DFT results

| compound | space group | system | theory | strain energy [meV per atom] | half-trace of the in-plane stress tensor (compression negative) [GPa] |
|---|---|---|---|---|---|
| cubic cadmium telluride | F-43m | biaxial ε<sub>∥</sub> = +2.25%, (111) plane | Stillinger-Weber (force field) | 6.073 | 1.224 |